DFT results

| crystal | space group | functional | hole eff. mass (directional harmonic avg.) [m0] | polycrystalline shear modulus in the Voigt-Reuss-Hill approximation [GPa] | polycrystalline Young's modulus (Hill) [GPa] | c11 [GPa] | c12 [GPa] |
|---|---|---|---|---|---|---|---|
| BeHgZnTe₃ | P3m1, #156 | PBEsol | 0.153 | 21.84 | 57.05 | 77.65 | 31.51 |